{"compound": "Y-Cu-Zn compound YCu₃Zn", "space_group": "I4mm, #107", "method": "r2SCAN meta-GGA", "absorption of a small sphere in water (400 to 700 nm) [μm²/μm³]": 28, "absorption of a small sphere in water (700 to 1350 nm) [μm²/μm³]": 2.6}
{"compound": "scandium silicide Sc₃Si₂", "space_group": "P4/mbm, #127", "method": "r2SCAN meta-GGA", "absorption of a small sphere in water (400 to 700 nm) [μm²/μm³]": 16, "absorption of a small sphere in water (700 to 1350 nm) [μm²/μm³]": 6.1}